Calculated properties

TiCrMnIr in No. 216 / r²SCAN / per-atom electron population of the occupied Ir(5d) states 8.0 / Ir 5d-band center vs. EF (occupied states) -3.61 eV
HgMnO3 in No. 2 / r²SCAN+U / energy offset ΔE to the next same-spin valence band 0.04 eV